Computed values

amorphous In$_6$Ga$_5$Ge$_{17}$Te$_{72}$ (at.%) was studied in r2SCAN with HSE06's shift (remark: a learned potential made the glass), where its real part of the refractive index at 1550 nm equals 4.197.

Within r2SCAN with HSE06's shift, amorphous Ge$_{35}$Sb$_{34}$Te$_{31}$ (at.%) (remark: a learned potential made the glass) is found to have a real part of the refractive index at 1550 nm of 5.333.

amorphous Ge$_{10}$Sb$_{21}$Te$_{59}$Se$_{10}$ (at.%) was studied in r2SCAN with HSE06's shift (remark: a learned potential made the glass), where its real part of the refractive index at 1550 nm equals 4.641.

Within r2SCAN with HSE06's shift, amorphous Ge$_{37}$Sb$_{31}$Se$_{32}$ (at.%) (remark: a learned potential made the glass) is found to have a real part of the refractive index at 1550 nm of 4.624.

amorphous Ge44As20Te36 was studied in r2SCAN with HSE06's shift (remark: a learned potential made the glass), where its real part of the refractive index at 1550 nm equals 4.519.

amorphous As$_{23}$Te$_{68}$S$_9$ (at.%) was studied in r2SCAN with HSE06's shift (remark: a learned potential made the glass), where its real part of the refractive index at 1550 nm equals 4.521.

Within r2SCAN with HSE06's shift, amorphous Ge$_{19}$Si$_{22}$Se$_{45}$S$_{14}$ (at.%) (remark: a learned potential made the glass) is found to have a real part of the refractive index at 1550 nm of 2.449.

amorphous As50Sb11Sn9Te30 was studied in r2SCAN with HSE06's shift (remark: a learned potential made the glass), where its real part of the refractive index at 1550 nm equals 5.008.

Within r2SCAN with HSE06's shift, amorphous Ge$_{20}$Sb$_{38}$Te$_{23}$Se$_{19}$ (at.%) (remark: a learned potential made the glass) is found to have a real part of the refractive index at 1550 nm of 4.861.

amorphous Sb$_{57}$Se$_{43}$ (at.%) was studied in r2SCAN with HSE06's shift (remark: a learned potential made the glass), where its real part of the refractive index at 1550 nm equals 4.447.

Within r2SCAN with HSE06's shift, amorphous Sb39Ge25Te36 (remark: a learned potential made the glass) is found to have a real part of the refractive index at 1550 nm of 5.269.

Within r2SCAN with HSE06's shift, amorphous P13Te76Se11 (remark: a learned potential made the glass) is found to have a real part of the refractive index at 1550 nm of 4.687.